amorphous In₄₀O₆₀, Ni interstitial defect by HSE06 (remark: this method missed its lab check; a learned potential made the glass; often inside a band) → σ[ε_vert(+2→+3) − E_VBM] over sites 0.20 eV
BaAl₂Si₂O₈ in C2/c by r2SCAN → frequency of the highest phonon mode 1138 cm-1, zone-center wavenumber ν_LO of the highest longitudinal mode 1138 cm-1, average phonon frequency 486 cm-1, Debye temperature from the mean lattice vibrational frequency 932 K, largest phonon band gap 173 cm-1, E_ZPE 90.3 meV atom⁻¹
Cd₀.₈₇₅Fe₀.₁₂₅Se in P6₃mc, random-alloy phase by HSE06 → calculated band-gap energy 1.7 eV
tetragonal MoO₂(100)/monoclinic La₂SiO₅(101̄) interface, lattice match 2 by r2SCAN+rVV10 → minimum interfacial distance 1.92 Å, interface dipole barrier 1.30 eV
Ca₂SrTi₂O₇ in I4/mmm by MACE-MPA-0 (machine-learned potential) → ΔE_f -3.2 eV/atom
Mg₈InGa₂ in C2/m by r2SCAN (remark: metallic, and in good metals electrons carry most of the heat) → bulk-to-shear modulus ratio 2.43, longitudinal wave speed c_L 4.68 km/s, transverse acoustic velocity 2.41 km/s, average elastic wave velocity v_m 2.70 km/s, T_D 291 K, κ_ph,min 0.69 W/mK
Sr₂YbAmO₆ in P2₁/c by r2SCAN → nearest-neighbour bond length d(Am–O) 2.13 Å, nearest-neighbour bond length d(Yb–O) 2.21 Å, nearest-neighbour bond length d(Sr–O) 2.51 Å
Ba₂MgSi₂O₇ in C2/c, Ba vacancy by r2SCAN with HSE06 band edges (remark: further charges may be stable) → (2-/-) double acceptor level above the valence band 2.22 eV, (2-/-) double acceptor level below the conduction band 4.03 eV
Mg2ZnS3 in Cc, Mg vacancy, site 4a at 0 0.08 0 by HSE06 → (2+/3+) triple donor level above the valence band 0.50 eV, (2+/3+) triple donor level below the conduction band 3.60 eV, (2-/0) transition level above the valence band 1.62 eV, (2-/0) transition level below the conduction band 2.48 eV
GaAl2NP2 in P3m1, -0.5% biaxial strain in the (0001) plane by HSE06 → E(ε) − E(0) 0.827 meV atom⁻¹, average in-plane normal stress (+ tensile, − compressive) -1.395 GPa
Fd-3m Ge(111) on C2/c LaNbO4(22-1) by r2SCAN+rVV10 → ideal work of separation 1.08 J m-2, minimum interfacial distance 1.85 Å, interface dipole barrier 0.81 eV
NaAgC₂N₂ in R3̄m by LAK → calculated band-gap energy 2.8 eV
TlUBr₆ in Cc by r2SCAN+rVV10 → volume per atom 37 Å^3/atom
HfZrNiSi2 in C2/m by HSE06 → calculated band-gap energy 0.0 eV
Zr₆MoSb₂ in P6̄2m by r2SCAN → resistivity × MFP, worst axis 43.1 ×10⁻¹⁶ Ω m²
ordered Ta₀.₅Nb₀.₅TiC in P3m1, in the unit cell of TaNbMo₂C₂ by r2SCAN-L → near-Fermi-level density of states (DOS, window half-width ≈ 0.2 eV) 0.934 states/eV per atom
corundum-type In₂S₃, +0.75% uniaxial deformation along [0001] by PBEsol → hole conductivity effective mass (directional harmonic mean) 0.663 m₀, E(ε) − E(0) 0.296 meV atom⁻¹, longitudinal stress in uniaxial tension (+) or compression (−) 0.617 GPa
BaPdAl₄ in Pmma by r2SCAN → electric field gradient V_zz at Ba -5.74 ×10²¹ V/m², η of the EFG at Ba 0.82, magnitude of the Ba quadrupole coupling constant 32.8 MHz, highest zero-field quadrupole resonance frequency of the Ba nuclei 18.1 MHz, electric field gradient V_zz at Pd -3.53 ×10²¹ V/m², η of the EFG at Pd 0.85
Be8CoIrAl2 in P-4m2, 1 + 1 superlattice by HSE06 → crystal density 5.789 g cm⁻³, average nearest-neighbor distance ⟨d_NN⟩ 2.224 Å, a-axis lattice constant 4.245 Å, lattice parameter c 6.004 Å, avg. distance from Co to its 16 NNs 2.504 Å, avg. distance from Ir to its 16 NNs 2.528 Å
NiCo2HfO6 in R3 by PBEsol → largest atomic spin magnetic moment 1.436 μB
Li₅Pd₆Sn in Cmmm by r2SCAN → unscreened Drude plasma frequency ħω_p 5.11 eV, lowest unscreened intraband plasma energy over electric-field directions 4.68 eV, quasi-static Q_LSPR (−ε_1/ε_2) at 633 nm 0.65, α_s (opaque sample) 31 %, visible transmittance T_vis at a film thickness of 10 nm 31 %, energy width ΔE of the hyperbolic window 0.00 eV
CaY2O4 in Pnma, (100) surface, ending in half a plane of Ca over O, O, Y, YO, O, O, YO, Y, O, O, 2 Ca and O by r2SCAN → unoccupied surface-state depth (E_c − E_ss) 0.79 eV, mean in-plane tensile surface stress -0.4 N/m
Zr₅Se₄ in I4/m, +1% uniaxial deformation along [110] by PET-MAD-S 1.6 (machine-learned potential) → volume per atom 23 Å^3/atom
La₃Co₂Cu in P2₁/c by r2SCAN → electric field gradient V_zz at Cu -7.90 ×10²¹ V/m², η of the EFG at Cu 0.34, magnitude of the Cu quadrupole coupling constant 42.0 MHz, highest zero-field quadrupole resonance frequency of the Cu nuclei 21.4 MHz
Ga4TiO8 in C2/m, Ni on Ga's site, site 4i at 0.24 0 0.64 by r2SCAN with HSE06 band edges (remark: further charges may be stable) → unpaired electron count at charge +1 0.00, unpaired electron count at charge 0 1, unpaired electron count at charge -1 2
C₂₆H₂₆N₂O₃S in P1 by r2SCAN+rVV10 → conduction-band density-of-states effective mass 10 m₀, N_c at 300 K 8e+20 cm^-3, energy difference between the first and second conduction bands 0.78 eV, effective mass of a hole (m*_h) 18 m₀, hole DOS effective mass 12 m₀, valence-band effective DOS at 300 K 1.1e+21 cm^-3
Ti₂Ta₂In in I4/mmm by r2SCAN → elastic shear modulus 68.8 GPa, modulus of elasticity 177 GPa, Poisson's ratio (μ) 0.28, crystal density 10.4 g cm⁻³, inverse volume compressibility 137 GPa, universal elastic anisotropy (A_U) 0.51
Li₂AgZn in P4/mmm, pressurized to 6 GPa by PBEsol → near-Fermi-level density of states (DOS, window half-width ≈ 0.2 eV) 0.294 states/eV per atom
CaPd₂As in Pnma by r2SCAN → Bader volume averaged over Ca sites 13.2 Å3, Bader volume averaged over Pd sites 20.9 Å3, Bader volume averaged over As sites 19.1 Å3
amorphous 71SiO₂·24.5B₂O₃·4.5K₂O by r2SCAN+rVV10 (remark: a learned potential made the glass) → mass per unit volume 2.095 g cm⁻³, modulus of elasticity 38.446 GPa, ⟨CN_cation⟩ 3.872, bond length averaged over all bonds 1.722 Å, ΔE_form -2.786 eV/atom
bilayer with MgPSe₃ on top of InSe by r2SCAN+rVV10 → areal binding energy 11.54 meV/Å^2, van der Waals gap 3.521 Å, interfacial dipole step ΔV -0.05 eV
Fr₃KTe₂O₈ in P3̄m1 by r2SCAN → formation energy relative to the convex hull 2 meV atom⁻¹, crystal density 5.54 g cm⁻³, formation energy per atom including spin-orbit coupling -1.493 eV/atom